First-principles data

layered perovskite Sr₂MoO₄ by PBEsol+DMFT at 600 K => magnetic-ion contribution to the states at the poorer edge of that gap 0.00 %
La₂MoO₅ [Pnma, No. 62], double counting: following, bands: pbesol, kelvin: 600 by PBEsol+DMFT at 600 K => magnetic-ion contribution to the states at the poorer edge of that gap 60 %